Simulation summary

Within r2SCAN meta-GGA, Ti3Fe5RuGe3 in Imm2, orthorhombic (remark: doubtful) is found to have a mean electron mass of 2.32 electron masses.
Within TASK, Ba2Mg2Sb2O in P63/mmc, hexagonal is found to have a mean electron mass of 0.32 electron masses.
YSc4AlN6 in P3m1, trigonal was studied in r2SCAN meta-GGA, where its mean electron mass equals 0.28 electron masses.
Within r²SCAN+rVV10, CuTe2Cl in P21/c, monoclinic is found to have a mean electron mass of 0.72 electron masses.
Within r²SCAN+U+rVV10, CsNa2TiBr6 in P1 is found to have a mean electron mass of 9.30 electron masses.
CaBeAsH in P3m1, trigonal was studied in r2SCAN meta-GGA, where its mean electron mass equals 0.53 electron masses.
Within HSE06+D3, C16H4Cl4N4 in P-1, triclinic is found to have a mean electron mass of 5.89 electron masses.
Within r²SCAN+rVV10, Rb2K2ZnAs2 in R-3m, rhombohedral is found to have a mean electron mass of 0.27 electron masses.
KSr2PuO6 in P21/c was studied in r2SCAN meta-GGA, where its mean electron mass equals 34.00 electron masses.
Within rVV10, C8H2F4O4 in C2/m, monoclinic (4.5 GPa) (remark: doubtful) is found to have a mean electron mass of 2.99 electron masses.
NaMnAlF6 in P-31c was studied in r²SCAN+U, where its mean electron mass equals 0.59 electron masses.
CaN2Cl2 in C2/m was studied in r²SCAN+D3(BJ) (remark: doubtful: two programs disagree under rVV10), where its mean electron mass equals 1.73 electron masses.
Pt4SeS3 in I-42m, tetragonal was studied in r²SCAN+rVV10, where its mean electron mass equals 0.95 electron masses.
KNaTl2O2 in Cm was studied in r²SCAN+D3(BJ)-ATM, where its mean electron mass equals 0.40 electron masses.
Within DFT-LDA, B5N4Sb in I-4, tetragonal (remark: doubtful) is found to have a mean electron mass of 0.34 electron masses.
Within DFT (PBEsol), YAgTe2 in C2/m, monoclinic is found to have a mean electron mass of 0.57 electron masses.
Within AM05, MgLi2SiTe4 in I-42m, tetragonal is found to have a mean electron mass of 0.36 electron masses.
Within r²SCAN+rVV10, LiBrCl4 in P-1, triclinic is found to have a mean electron mass of 0.58 electron masses.
BaCdTiSe4 in P21/m (-1% biaxial strain in the (100) plane) was studied in r2SCAN meta-GGA, where its mean electron mass equals 1.72 electron masses.
Cd2Zn4S5Se in P3m1, trigonal was studied in r2SCAN meta-GGA, where its mean electron mass equals 0.17 electron masses.
ScPS4 in P21/c, monoclinic was studied in r²SCAN+rVV10, where its mean electron mass equals 2.30 electron masses.
Within r²SCAN+rVV10, LaPS4 in P21/m, monoclinic is found to have a mean electron mass of 1.00 electron masses.
KMgSbBr2Cl4 in C2, monoclinic was studied in DFT (PBEsol) (remark: doubtful), where its mean electron mass equals 1.12 electron masses.
C12H12N2O2S in P-1, triclinic was studied in r²SCAN+rVV10, where its mean electron mass equals 3.90 electron masses.
FrRb2Ag3As2 in R-3m, rhombohedral was studied in DFT (PBEsol), where its mean electron mass equals 0.26 electron masses.
Hg3Al3S3IBr2 in P31m, trigonal was studied in optB88-vdW, where its mean electron mass equals 0.26 electron masses.
Within HSE06 hybrid DFT, SrNa2SiTe4 in I-42m, tetragonal is found to have a mean electron mass of 0.37 electron masses.
SnCl2F in I4/mmm was studied in PBEsol+D3(BJ), where its mean electron mass equals 0.24 electron masses.
Within r2SCAN meta-GGA, Yb4Bi2O in I4/mmm, tetragonal is found to have a mean electron mass of 0.16 electron masses.
Within r2SCAN meta-GGA, BeP2 in P21/c (+0.5% biaxial strain in the (010) plane) (remark: doubtful) is found to have a mean electron mass of 0.48 electron masses.
Within r2SCAN meta-GGA, MgZnSeTe in Cc is found to have a mean electron mass of 0.17 electron masses.
Within r2SCAN meta-GGA, Cu3Zn3Te2O12 in I213, cubic is found to have a mean electron mass of 5.90 electron masses.